Calculated properties

When hexagonal CdSSeZn (space group P63mc, #186) is calculated with WC, the cell volume is 188.5 Å³ and the number of atoms in the cell is 8.